Compound; Symmetry; System; Theory; Remark; Zero phonon line (electron capture at charge -2) [eV]; Relaxation energy (electron capture at charge -2) [eV]; Mean phonon energy (electron capture at charge -2) [meV]; Classical barrier to nonradiative capture (electron capture at charge -2) [eV]; Emission peak if radiative (electron capture at charge -2) [eV]; Emission width at 300 K (electron capture at charge -2) [eV]
NaBS2O8; P2/c; B vacancy; r2SCAN with HSE06 band edges; further charges may be stable; 3.26; 1.51; 98; 0.51; 1.75; 0.93